DFT results

Q: What does r²SCAN give for Ti2Fe3Sb2 (R3m) (at 600 K)?
A: The lattice thermal conductivity along the a axis is 5.2 W m-1 K-1, the LTC along the b-axis is 5.2 W m-1 K-1 and the LTC along the c-axis is 4.7 W m-1 K-1.

Experimentally, MnO2 (α, I4/m) has a thermal conductivity of 0.65 W/(m K) (300 K, n-type, hydrothermally synthesized sample).
Q: What does r2SCAN+U give for spinel manganese(IV) oxide (at T = 300 K)?
A: The κ_lat is 49 W m-1 K-1, the lattice thermal conductivity κl in the absence of isotopic disorder is 49 W m-1 K-1, the lattice thermal conductivity at a grain size of 100 nm is 22 W m-1 K-1, the lattice thermal diffusivity (D_lat) is 19 mm²/s, the CV per unit volume is 2.59 MJ/(m³ K) and the heat-capacity-weighted anharmonic linewidth (% of frequency) is 0.36.

Q: What does r²SCAN give for CdBeS2 (Pna21) (at 300 K)?
A: The κ_lat is 7.7 W m-1 K-1, the lattice thermal conductivity κl in the absence of isotopic disorder is 7.9 W m-1 K-1, the lattice thermal conductivity at a grain size of 100 nm is 2.9 W m-1 K-1, the lattice thermal diffusivity (D_lat) is 4.2 mm²/s, the CV per unit volume is 1.82 MJ/(m³ K) and the heat-capacity-weighted anharmonic linewidth (% of frequency) is 1.2.

Task: estimate the r²SCAN result for D023 Pd₃In (at T = 600 K) (remark: metallic, and in good metals electrons carry most of the heat; by r2SCAN, their part is 85 W/(m K) at 300 K; the lattice part leaves out scattering by electrons, so may be too high).
Answer: κ_lat 2.7 W m-1 K-1, lattice thermal conductivity κl in the absence of isotopic disorder 2.7 W m-1 K-1, lattice thermal conductivity at a grain size of 100 nm 2.4 W m-1 K-1, lattice thermal diffusivity (D_lat) 1.0 mm²/s, CV per unit volume 2.57 MJ/(m³ K) and heat-capacity-weighted anharmonic linewidth (% of frequency) 5.2

Q: What does r²SCAN give for Ca6 Co1 N5 (#193) (at T = 600 K)?
A: The κ_lat is 2.6 W m-1 K-1, the lattice thermal conductivity κl in the absence of isotopic disorder is 2.6 W m-1 K-1, the lattice thermal conductivity at a grain size of 100 nm is 2.3 W m-1 K-1, the lattice thermal diffusivity (D_lat) is 1.1 mm²/s, the CV per unit volume is 2.33 MJ/(m³ K) and the heat-capacity-weighted anharmonic linewidth (% of frequency) is 5.3.

Task: estimate the r²SCAN result for B6 Cd1 Hf1 O18 Sr6 (#148) (at T = 600 K).
Answer: lattice thermal conductivity along the a axis 0.98 W m-1 K-1, LTC along the b-axis 0.98 W m-1 K-1 and LTC along the c-axis 1.2 W m-1 K-1

Q: What does r²SCAN give for β-calcium orthosilicate (at T = 600 K)?
A: The lattice thermal conductivity along the a axis is 1.8 W m-1 K-1, the LTC along the b-axis is 2.2 W m-1 K-1 and the LTC along the c-axis is 1.7 W m-1 K-1.

Q: What does r²SCAN give for Gd2 O4 Si1 Te1 (#57) (at T = 600 K)?
A: The κ_lat is 1.4 W m-1 K-1, the lattice thermal conductivity κl in the absence of isotopic disorder is 1.4 W m-1 K-1, the lattice thermal conductivity at a grain size of 100 nm is 1.3 W m-1 K-1, the lattice thermal diffusivity (D_lat) is 0.56 mm²/s, the CV per unit volume is 2.50 MJ/(m³ K) and the heat-capacity-weighted anharmonic linewidth (% of frequency) is 3.9.

Q: What does r²SCAN give for terbium metaborate (TbB₃O₆) (#60) (at T = 600 K)?
A: The κ_lat is 3.5 W m-1 K-1, the lattice thermal conductivity κl in the absence of isotopic disorder is 3.6 W m-1 K-1, the lattice thermal conductivity at a grain size of 100 nm is 3.2 W m-1 K-1, the lattice thermal diffusivity (D_lat) is 1.0 mm²/s, the CV per unit volume is 3.43 MJ/(m³ K) and the heat-capacity-weighted anharmonic linewidth (% of frequency) is 3.4.

Task: estimate the r2SCAN+rVV10 result for Al1 La1 Te3 (#12) (at T = 600 K).
Answer: lattice thermal conductivity along the a axis 0.78 W m-1 K-1, LTC along the b-axis 0.85 W m-1 K-1 and LTC along the c-axis 0.88 W m-1 K-1

Task: estimate the r2SCAN+rVV10 result for Ba5 Cr1 N5 (#12) (at T = 300 K).
Answer: κ_lat 2.7 W m-1 K-1, lattice thermal conductivity κl in the absence of isotopic disorder 2.7 W m-1 K-1, lattice thermal conductivity at a grain size of 100 nm 1.7 W m-1 K-1, lattice thermal diffusivity (D_lat) 1.9 mm²/s, CV per unit volume 1.43 MJ/(m³ K) and heat-capacity-weighted anharmonic linewidth (% of frequency) 2.7

Q: What does r²SCAN give for Cu2 S1 Se3 Si1 Zn1 (#8) (at T = 600 K)?
A: The κ_lat is 2.4 W m-1 K-1, the lattice thermal conductivity κl in the absence of isotopic disorder is 2.5 W m-1 K-1, the lattice thermal conductivity at a grain size of 100 nm is 1.4 W m-1 K-1, the lattice thermal diffusivity (D_lat) is 1.2 mm²/s, the CV per unit volume is 2.00 MJ/(m³ K) and the heat-capacity-weighted anharmonic linewidth (% of frequency) is 6.1.

Task: estimate the r²SCAN result for ordered Mg₀.₅Cd₀.₅SiAs₂ (#82) (at T = 300 K).
Answer: lattice thermal conductivity along the a axis 11 W m-1 K-1, LTC along the b-axis 11 W m-1 K-1 and LTC along the c-axis 9.5 W m-1 K-1

Q: What does r²SCAN give for Mn1 Sn1 Sr1 (#129) (at T = 300 K)?
A: The lattice thermal conductivity along the a axis is 4.7 W m-1 K-1, the LTC along the b-axis is 4.7 W m-1 K-1 and the LTC along the c-axis is 2.6 W m-1 K-1.

Task: estimate the r²SCAN result for Ba3 C3 Co1 N3 (#176) (at T = 300 K).
Answer: κ_lat 2.8 W m-1 K-1, lattice thermal conductivity κl in the absence of isotopic disorder 2.8 W m-1 K-1, lattice thermal conductivity at a grain size of 100 nm 1.8 W m-1 K-1, lattice thermal diffusivity (D_lat) 1.8 mm²/s and CV per unit volume 1.51 MJ/(m³ K)

Q: What does r²SCAN give for Ag1 Ca2 Cu1 F8 (#2) (at T = 300 K)?
A: The κ_lat is 2.9 W m-1 K-1, the lattice thermal conductivity κl in the absence of isotopic disorder is 2.9 W m-1 K-1, the lattice thermal conductivity at a grain size of 100 nm is 2.3 W m-1 K-1, the lattice thermal diffusivity (D_lat) is 1.1 mm²/s, the CV per unit volume is 2.72 MJ/(m³ K) and the heat-capacity-weighted anharmonic linewidth (% of frequency) is 4.7.

Q: What does r²SCAN give for Pd1 Ru1 Sb2 Zr2 (#122) (at T = 300 K)?
A: The lattice thermal conductivity along the a axis is 13 W m-1 K-1, the LTC along the b-axis is 13 W m-1 K-1 and the LTC along the c-axis is 13 W m-1 K-1.

Task: estimate the r²SCAN result for FeSbSe (P21/c) (at 300 K).
Answer: lattice thermal conductivity along the a axis 16 W m-1 K-1, LTC along the b-axis 15 W m-1 K-1 and LTC along the c-axis 16 W m-1 K-1

Task: estimate the r²SCAN result for Gd2 Mo1 O12 Se3 (#2) (at T = 300 K).
Answer: lattice thermal conductivity along the a axis 3.9 W m-1 K-1, LTC along the b-axis 3.8 W m-1 K-1 and LTC along the c-axis 2.3 W m-1 K-1

Task: estimate the r2SCAN+U result for Cr3 Fe1 Mn2 O8 (#166) (at T = 600 K).
Answer: lattice thermal conductivity along the a axis 11 W m-1 K-1, LTC along the b-axis 11 W m-1 K-1 and LTC along the c-axis 11 W m-1 K-1

Task: estimate the r²SCAN result for As1 Mn2 P1 Sr1 (#107) (at T = 600 K).
Answer: κ_lat 1.7 W m-1 K-1, lattice thermal conductivity κl in the absence of isotopic disorder 1.7 W m-1 K-1, lattice thermal conductivity at a grain size of 100 nm 1.4 W m-1 K-1, lattice thermal diffusivity (D_lat) 0.87 mm²/s, CV per unit volume 1.96 MJ/(m³ K) and heat-capacity-weighted anharmonic linewidth (% of frequency) 3.4

Task: estimate the r2SCAN+U result for CuCo2(AsO4)2 (P-1) (at 300 K).
Answer: lattice thermal conductivity along the a axis 9.0 W m-1 K-1, LTC along the b-axis 7.7 W m-1 K-1 and LTC along the c-axis 6.5 W m-1 K-1

Task: estimate the r²SCAN result for O6 Pt1 Te1 Zn1 (#102) (at T = 300 K).
Answer: κ_lat 17 W m-1 K-1, lattice thermal conductivity κl in the absence of isotopic disorder 18 W m-1 K-1, lattice thermal conductivity at a grain size of 100 nm 10 W m-1 K-1, lattice thermal diffusivity (D_lat) 6.2 mm²/s, CV per unit volume 2.78 MJ/(m³ K) and heat-capacity-weighted anharmonic linewidth (% of frequency) 0.86

Task: estimate the r²SCAN result for Bi2 Pt4 Sb2 Ti3 (#121) (at T = 600 K).
Answer: κ_lat 4.6 W m-1 K-1, lattice thermal conductivity κl in the absence of isotopic disorder 4.6 W m-1 K-1, lattice thermal conductivity at a grain size of 100 nm 2.6 W m-1 K-1, lattice thermal diffusivity (D_lat) 2.5 mm²/s, CV per unit volume 1.85 MJ/(m³ K) and heat-capacity-weighted anharmonic linewidth (% of frequency) 1.1